Formula & Case & Theory & 600 K Seebeck coefficient when doped to 1e+18 carriers per cubic centimeter [μV/K] & 600 K Seebeck coefficient when doped to 1e+19 carriers per cubic centimeter [μV/K] & 600 K Seebeck coefficient when doped to 1e+20 carriers per cubic centimeter [μV/K] & 600 K Seebeck coefficient when doped to 1e+21 carriers per cubic centimeter [μV/K] \\
\hline
scheelite-type strontium molybdate & p-type transport & HSE06 + spin-orbit coupling & 816 & 618 & 420 & 225 \\